First-principles data

Calculations on Ba2Pd(OH)6 (P21/c) with r2SCAN shifted to the HSE06 gap yield a RI (long-wavelength limit) of 1.79, an ion-clamped dielectric constant of 3.19, an optical constant n at 589 nm of 1.81, a Δn(λ → ∞) of 0.049, a Δn at 589 nm of 0.055 and an Abbe's number of 41.
Calculations on SiAsSe (Pnna, orthorhombic) with r2SCAN+rVV10 shifted to the HSE06 gap yield a RI (long-wavelength limit) of 2.81, an ion-clamped dielectric constant of 7.87, an optical constant n at 589 nm of 3.05, a Δn(λ → ∞) of 0.212, a Δn at 589 nm of 0.285 and an Abbe's number of 8.7.
Calculations on GeWF$_{6}$ (R$\bar{3}$, rhombohedral) with r2SCAN+U shifted to the HSE06 gap yield a RI (long-wavelength limit) of 1.73, an ion-clamped dielectric constant of 3.00, an optical constant n at 589 nm of 1.78, a Δn(λ → ∞) of 0.029, a Δn at 589 nm of 0.031 and an E$_{onset}$ (direct absorption, α = 1/μm) of 3.05 eV.
With r2SCAN shifted to the HSE06 gap+SOC, we obtain for TlPt2S3 (R-3m) a RI (long-wavelength limit) of 3.50, an ion-clamped dielectric constant of 12.3, an optical constant n at 589 nm of 4.34, a Δn(λ → ∞) of 0.211, a Δn at 589 nm of 0.518 and an E$_{onset}$ (direct absorption, α = 1/μm) of 1.38 eV.
With r2SCAN+rVV10 shifted to the HSE06 gap, we obtain for C$_{16}$H$_{12}$N$_{4}$O$_{4}$Zn (C2/c, monoclinic) a RI (long-wavelength limit) of 1.77, an ion-clamped dielectric constant of 3.13, an optical constant n at 589 nm of 1.81, a Δn(λ → ∞) of 0.285, a Δn at 589 nm of 0.320 and an Abbe's number of 23.
In experiments on ZnO (wurtzite, P63mc), the electronic permittivity is 3.72 (low temperature). In experiments on ZnO (zincite, P63mc), the refractive index is 2.008 (at 589 nm) and the size of the birefringence is 0.016 (at 589 nm, natural crystal, 99.63% ZnO). With r2SCAN shifted to the HSE06 gap, we obtain for ZnO (P63mc) a RI (long-wavelength limit) of 1.96, an ion-clamped dielectric constant of 3.83, an optical constant n at 589 nm of 2.09, a Δn(λ → ∞) of 0.002, a Δn at 589 nm of 0.000 and an E$_{onset}$ (direct absorption, α = 1/μm) of 2.44 eV.
With r2SCAN shifted to the HSE06 gap, we obtain for 3R beta-CuSCN (R3m) a RI (long-wavelength limit) of 2.13, an ion-clamped dielectric constant of 4.56, an optical constant n at 589 nm of 2.23, a Δn(λ → ∞) of 0.618, a Δn at 589 nm of 0.703 and an Abbe's number of 16.
Calculations on K$_{2}$ReH$_{9}$ (P$\bar{6}$2m, hexagonal) with r2SCAN shifted to the HSE06 gap yield a RI (long-wavelength limit) of 1.71, an ion-clamped dielectric constant of 2.92, an optical constant n at 589 nm of 1.74, a Δn(λ → ∞) of 0.006, a Δn at 589 nm of 0.006 and an Abbe's number of 40.